Computed values

DFT-r2SCAN gives CuCl-IV an average second-order on-site IFC of Cu atoms of 45 N/m and an average second-order on-site IFC of Cl atoms of 82 N/m.
r²SCAN+rVV10 predicts that a-In₂O₃–HfO₂ (85.2 mol% In₂O₃, 14.8 mol% HfO₂) (remark: a learned potential made the glass; this method failed its lab check; its conductivities tend to be low) has a κAF at 300 K of 0.813 W/mK and a thermal diffusivity at 300 K of 0.326 mm²/s.
DFT-r2SCAN predicts that a cubic LiRhIn₂(111) slab (Fm3̄m) (In-terminated, with Rh beneath) has a WF of 4.27 eV.
r²SCAN+rVV10 gives tetragonal Li₃YIn₄ (I4̄m2) an average volume per atom of 22.1 Å3/atom.
DFT-r2SCAN gives a substitutionally disordered alloy of SrAlIn₃ (I4/mmm) a formation energy from the elements of -0.36 eV atom⁻¹.
r²SCAN+rVV10 predicts that orthorhombic CsRbHI₃ (Cmcm) has an energy above the convex hull of 69 meV per atom, a cohesive energy per atom of 2.50 eV atom⁻¹, a ρ of 3.58 g cm⁻³ and an E_form (SOC) of -1.108 eV atom⁻¹.
r²SCAN + spin-orbit coupling predicts that NaCl-type ScP (remark: The undoped crystal's own electrons and holes change the coefficient by 10 μV/K or more up to 10²¹ per cm³ at 300 K, up to 10²¹ at 600 K and up to 10²¹ at 900 K, and the second set's often at heavier doping and lower temperature too. Those values, of which some even have their sign reversed, hang on the overlap, and on giving electrons and holes the same relaxation time. r2SCAN can close a real gap. HSE06 gives these bands no gap) has an intrinsic Seebeck coefficient at 300 K of -4 μV/K, an intrinsic Seebeck coefficient at 600 K of -8 μV/K and an intrinsic Seebeck coefficient at 900 K of -11 μV/K.
DFT-r2SCAN gives tetragonal YPt₂ZnAl (I4̄m2) a main component Vzz of the EFG tensor at Al of -1.00 ×10²¹ V/m², an electric field gradient asymmetry η at the aluminum nucleus of 0.00, a magnitude of the Al quadrupole coupling constant of 3.53 MHz and a highest pure quadrupole resonance frequency of aluminum of 1.06 MHz.
DFT-r2SCAN gives trigonal Mo₃Fe₈Ir (P3m1) a bulk modulus of 194 GPa.
DFT-r2SCAN predicts that orthorhombic Rb₂ZrF₆ (Cmcm) has a me*[001] of 9.2 m_0.
DFT-r2SCAN gives hexagonal MgFe₆Ge₆ (P6/mmm) a mean atoms-in-molecules (AIM) basin volume for Mg of 5.8 Å3, a mean atoms-in-molecules (AIM) basin volume for Fe of 11.7 Å3 and a mean atoms-in-molecules (AIM) basin volume for Ge of 17.3 Å3.
DFT-HSE06 gives a rhombohedral BaSrF₂(112̄0) slab (R3̄m) (slab thickness = 8.8 Å) a mean density of states in a window of roughly ±0.2 eV centred on EF of 0.256 states/eV per atom.
DFT-r2SCAN gives tetragonal La₂MgAg (P4/mmm) a La 5d orbital occupancy per atom of 2.5, a mean energy of the filled lanthanum 5d states measured from the Fermi level of -1.29 eV, a La 4f orbital occupancy per atom of 0.1, a mean energy of the filled lanthanum 4f states measured from the Fermi level of -0.94 eV, an Ag 4d orbital occupancy per atom of 9.7 and a mean energy of the filled silver 4d states measured from the Fermi level of -4.99 eV.
DFT-r2SCAN predicts that Sr2PdPt4Al3 (P-4m2) has a formation energy from the elements of -0.94 eV atom⁻¹.
MACE-MPA-0 (machine-learned potential) predicts that rhombohedral VFe₄AlSi₂ (R3m) (R3m configuration, 25% heteroatomic pairs) has a bulk modulus of 234 GPa.
DFT-r2SCAN gives trigonal MoGa₂B (P3̄m1) a formation energy from the elements of -0.21 eV atom⁻¹.